r2SCAN predicts that GdMgB5O10 (P2_1/c, #14) has a volume per atom of 9.0 Å3/atom. PBEsol gives Ta3V6WGe2 (P3m1) a volume per atom of 14.4 Å3/atom. r2SCAN+U gives CaV3O8 (C2/m, #12) a volume per atom of 13.3 Å3/atom. r2SCAN gives SnSbF6 (Fm-3m, #225) a volume per atom of 20.3 Å3/atom. r2SCAN gives CoPd2Ag (R3m, #160) a volume per atom of 14.7 Å3/atom. r2SCAN gives HgZnTe2 (I-42d, #122) a volume per atom of 31.8 Å3/atom. MACE-MPA-0 (machine-learned potential) gives Ba3Sr (I4/mmm, #139) a volume per atom of 60.9 Å3/atom. r2SCAN predicts that BaMn3O6 (C2/m) has a volume per atom of 11.5 Å3/atom. r2SCAN predicts that Mn2FeGeN (P4/mmm, #123) has a volume per atom of 12.2 Å3/atom. r2SCAN predicts that LiBaAlSb2 (P3m1, #156) has a volume per atom of 30.2 Å3/atom. r2SCAN gives BaMgPt (P4/nmm, #129) a volume per atom of 27.2 Å3/atom. HSE06 predicts that YRu2GeAs (I4mm, #107) has a volume per atom of 17.3 Å3/atom.